Sc2SnTe4 (space group Pnma); HSE06; net magnetic moment per f.u.: 0.00 Bohr magnetons
CrFePd2Pt4 (space group P4/mmm); MS-PBEl (remark: another spin order may be lower); net magnetic moment per f.u.: 7.60 Bohr magnetons
ZrTa2Zn (space group F-43m, #216); r2SCAN; net magnetic moment per f.u.: 0.00 Bohr magnetons
CaY2Te3 (space group C2/m, #12); r²SCAN+rVV10; net magnetic moment per f.u.: 0.00 Bohr magnetons
Mg2HgF6 (space group P-31m, #162); r2SCAN; net magnetic moment per f.u.: 0.00 Bohr magnetons
Na3ZnAlS4 (space group I4_1cd, #110); r²SCANh; net magnetic moment per f.u.: 0.00 Bohr magnetons
Ca3LaCr2Ti2O12 (space group Pm, #6); r²SCAN+U; net magnetic moment per f.u.: 0.00 Bohr magnetons
Ag2Pt3HfSe6 (space group Cm, #8); r2SCAN; net magnetic moment per f.u.: 0.00 Bohr magnetons
TiAu2 (space group I4/mmm, #139); PBEsol (remark: in its own antiferromagnetic order); net magnetic moment per f.u.: 0.00 Bohr magnetons
MnZn3Te2Se2 (space group Cmm2, #35); vdW-DF-cx (remark: not the ground state); net magnetic moment per f.u.: 5.00 Bohr magnetons
Ta3Al (space group Cmcm, #63); r2SCAN; net magnetic moment per f.u.: 0.00 Bohr magnetons
HfZrRuTe (space group P4/nmm); r2SCAN; net magnetic moment per f.u.: 0.6 Bohr magnetons